Computed values

crystal  symmetry  case  theory  remark  result
K2NaInP2  Ibam  free carriers (electrons)  r2SCAN + SOC  -  maximum power factor divided by relaxation time at 300 K 16 ×10¹⁰ W/(m K² s); maximum power factor divided by relaxation time at 600 K 40 ×10¹⁰ W/(m K² s); maximum power factor divided by relaxation time at 900 K 58 ×10¹⁰ W/(m K² s)
CdSn2As2  R-3m  -  r2SCAN+rVV10  with spin-orbit coupling  energy relative to competing phases 43 meV/atom
WTe2/WSSe van der Waals heterostructure  -  -  r2SCAN+rVV10 with HSE06 band edges  this method failed a lab check: barrier for holes  valence band discontinuity ΔE_v (positive if higher in the bottom layer) -0.507 eV
Ti2RhCuAl2  P-6m2  -  r2SCAN  -  mass density 5.988 g/cc; average nearest-neighbor distance 2.536 angstrom; lattice parameter a 4.362 angstrom; unit cell dimension c 5.320 angstrom; Rh-site bond length averaged over the 11 nearest neighbours 2.713 angstrom
Y2ZnGa8  P4/mmm  -  r2SCAN  -  electronic density of states at the Fermi level N(E_F) 0.33 per eV per atom
Ca2Hf3O8  C2/m  free carriers (electrons)  HSE06 + SOC  -  300 K Seebeck coefficient when doped to 1e+18 carriers per cubic centimeter -504 μV K⁻¹; 300 K Seebeck coefficient when doped to 1e+19 carriers per cubic centimeter -308 μV K⁻¹; 300 K Seebeck coefficient when doped to 1e+20 carriers per cubic centimeter -133 μV K⁻¹; 300 K Seebeck coefficient when doped to 1e+21 carriers per cubic centimeter -52 μV K⁻¹
Fe2Co  P4/mmm  -  r2SCAN  -  total magnetic moment per atom 2.45 μB/atom
SrNb  P2_1/c  -  r2SCAN  -  volume 35.9 A^3/atom
CmAs  Fm-3m  -  r2SCAN+rVV10  -  theoretical band-gap energy (incl. SOC) 0.00 eV
La2AgGa4Al3  P-4m2  -  r2SCAN  -  volume-normalised absorption cross-section of a small spherical particle in water over 400–700 nm 12 μm²/μm³; volume-normalised absorption cross-section of a small spherical particle in water over 700–1350 nm 4.1 μm²/μm³
RhSbO4  Pnc2  -  r2SCAN  -  effective hole mass parallel to b 1.6 m_0; hole effective mass along the c axis 2.3 m_0; m_h* (∥ a) 6.4 m_0
CdAgRhH6  F-43m  -  PBEsol  without LO-TO splitting  maximum zone-center phonon frequency (no LO-TO splitting) 1937 cm-1
RbSnCl3  Pnma  -  r2SCAN+rVV10  -  average Bader volume of Rb 27.4 Å^3; average Bader volume of Sn 22.1 Å^3; average Bader volume of Cl 31.8 Å^3
Nb5Ga2Al  I4/mcm  -  r2SCAN  -  enthalpy of formation -0.36 eV atom⁻¹
SrAlIO6  P-31c  -  r2SCAN  -  √⟨u_c²⟩ of Sr at 298 K 0.072 angstrom; u_rms of Sr perpendicular to c at 298 K 0.090 angstrom; √⟨u_c²⟩ of Al at 298 K 0.083 angstrom; u_rms of Al perpendicular to c at 298 K 0.065 angstrom; √⟨u_c²⟩ of I at 298 K 0.069 angstrom; u_rms of I perpendicular to c at 298 K 0.056 angstrom
Sr2Te3O8  C2/c  -  r2SCAN + SOC  -  energy separation of the spin-split valence bands 0.00 meV; α (VB spin splitting) 0.00 eV Å; conduction-band spin splitting 0.00 meV; conduction-band spin-splitting coefficient α 0.00 eV Å